Calculated properties

La2CuNiO6 in C2/m | r²SCAN | unit-cell volume 226.6 Å³ | number of formula units Z 2
orthorhombic Mn₆Sr₅KO₁₈ in Cmcm | r²SCAN | volume of the conventional unit cell 1392 Å³ | number of atoms in the cell 120